We ran PBE on h-barium titanium oxide and found that its cell volume (30 atoms) is 406.3 Å³.
When rhombohedral Ge1 Li3 Mg4 (space group #166) is calculated with rMS-RPBEl, the cell volume (hexagonal axes, 24 atoms) is 475.4 Å³.
When rocksalt lead(II) telluride is calculated with PBEsol, the cell volume is 267.5 Å³ and the number of atoms in the cell is 8.
We ran PBEsol on In2GaAlS6 (space group Cm) and found that its cell volume is 435.6 Å³ and its number of formula units Z is 2.
When monoclinic Au1 Ba1 O2 (space group #12) is calculated with r2SCAN, the cell volume is 186.2 Å³ and the number of atoms in the cell is 8.
We ran r2SCAN+rVV10 on triclinic O12 Si3 Sn1 Ti2 (space group #1) and found that its cell volume is 261.2 Å³ and its number of formula units Z is 1.
We ran PET-OMat-S (machine-learned potential) on MgCuAs (space group P3m1) and found that its cell volume is 112.8 Å³ and its number of formula units Z is 2.
When triclinic K1 O4 Sr1 Ta1 (space group #1) is calculated with HSE06, the cell volume (14 atoms) is 250.3 Å³.
When hcp thulium (space group #194) is calculated with r2SCAN, the cell volume is 61.14 Å³ and the number of atoms in the cell is 2.
When orthorhombic Au5 Re1 (space group #38) is calculated with PET-OMat-S (machine-learned potential), the cell volume (Z = 2) is 208.5 Å³ and the volume per atom is 17.38 Å³.
When Li4(O2)F3 (space group P-6m2) is calculated with r2SCAN, the cell volume (Z = 1) is 74.52 Å³ and the volume per atom is 8.280 Å³.
We ran r2SCAN+rVV10 on tetragonal Mg1 Ni1 S2 (space group #115) and found that its cell volume (Z = 1) is 73.63 Å³.